DFT results

r²SCAN+rVV10 run on rhombohedral silver bismuth telluride Ag₃BiTe₃ in #148 finished: CV,m at 50 K = 112.0 J/(mol K), CV,m at 100 K = 153.3 J/(mol K), CV,m at 200 K = 168.7 J/(mol K), CV,m at 298 K = 172.2 J/(mol K), CV,m at 600 K = 173.6 J/(mol K), CV,m at 1000 K = 174.3 J/(mol K)
r2SCAN run on tetragonal zinc manganese selenide Zn₃MnSe₄ in #121 finished: CV,m at 50 K = 67.2 J/(mol K), CV,m at 100 K = 133.6 J/(mol K), CV,m at 200 K = 178.4 J/(mol K), CV,m at 298 K = 189.6 J/(mol K), CV,m at 600 K = 196.8 J/(mol K), CV,m at 1000 K = 198.4 J/(mol K)
r²SCAN+rVV10 run on cubic As₄Ba₄Si in #218 finished: CV,m at 50 K = 108.0 J/(mol K), CV,m at 100 K = 171.0 J/(mol K), CV,m at 200 K = 205.2 J/(mol K), CV,m at 298 K = 215.1 J/(mol K), CV,m at 600 K = 222.3 J/(mol K), CV,m at 1000 K = 223.2 J/(mol K)
r2SCAN run on monoclinic Ag₂Ga₂SSe₃ in #5 finished: CV,m at 50 K = 78.4 J/(mol K), CV,m at 100 K = 134.4 J/(mol K), CV,m at 200 K = 176.8 J/(mol K), CV,m at 298 K = 188.0 J/(mol K), CV,m at 600 K = 196.8 J/(mol K), CV,m at 1000 K = 198.4 J/(mol K)
r²SCAN+rVV10 run on InAlAs2 in R3m finished: CV,m at 50 K = 28.0 J/(mol K), CV,m at 100 K = 56.8 J/(mol K), CV,m at 200 K = 83.2 J/(mol K), CV,m at 298 K = 91.6 J/(mol K), CV,m at 600 K = 97.6 J/(mol K), CV,m at 1000 K = 98.8 J/(mol K)
r²SCAN+rVV10 run on orthorhombic cesium yttrium zinc telluride CsYZnTe₃ in #63 finished: CV,m at 50 K = 81.6 J/(mol K), CV,m at 100 K = 123.6 J/(mol K), CV,m at 200 K = 142.2 J/(mol K), CV,m at 298 K = 146.4 J/(mol K), CV,m at 600 K = 148.8 J/(mol K), CV,m at 1000 K = 149.4 J/(mol K)
r2SCAN run on half-Heusler PdSbSc finished: CV,m at 50 K = 21.3 J/(mol K), CV,m at 100 K = 49.2 J/(mol K), CV,m at 200 K = 66.6 J/(mol K), CV,m at 298 K = 70.8 J/(mol K), CV,m at 600 K = 73.8 J/(mol K), CV,m at 1000 K = 74.4 J/(mol K)
r2SCAN run on tetragonal copper indium sulfide CuIn₂S₄ in #82 finished: CV,m at 50 K = 55.3 J/(mol K), CV,m at 100 K = 100.8 J/(mol K), CV,m at 200 K = 146.3 J/(mol K), CV,m at 298 K = 160.3 J/(mol K), CV,m at 600 K = 170.8 J/(mol K), CV,m at 1000 K = 173.6 J/(mol K)
r2SCAN run on monoclinic yttrium scandium tungsten nitride YScW₂N₆ in #15 finished: CV,m at 50 K = 30 J/(mol K), CV,m at 100 K = 79 J/(mol K), CV,m at 200 K = 146 J/(mol K), CV,m at 298 K = 182 J/(mol K), CV,m at 600 K = 225 J/(mol K), CV,m at 1000 K = 240 J/(mol K)
r2SCAN run on CoAs in Pnma finished: CV,m at 50 K = 8.8 J/(mol K), CV,m at 100 K = 27.2 J/(mol K), CV,m at 200 K = 42.0 J/(mol K), CV,m at 298 K = 46.0 J/(mol K), CV,m at 600 K = 48.8 J/(mol K), CV,m at 1000 K = 49.6 J/(mol K)
r2SCAN run on AgHfO(PO4) in C2/c finished: CV,m at 50 K = 36.8 J/(mol K), CV,m at 100 K = 72.0 J/(mol K), CV,m at 200 K = 116.0 J/(mol K), CV,m at 298 K = 142.4 J/(mol K), CV,m at 600 K = 177.6 J/(mol K), CV,m at 1000 K = 190.4 J/(mol K)
r²SCAN+rVV10 run on rhombohedral INbSe in #160 finished: CV,m at 50 K = 26.1 J/(mol K), CV,m at 100 K = 50.4 J/(mol K), CV,m at 200 K = 66.6 J/(mol K), CV,m at 298 K = 70.8 J/(mol K), CV,m at 600 K = 73.8 J/(mol K), CV,m at 1000 K = 74.4 J/(mol K)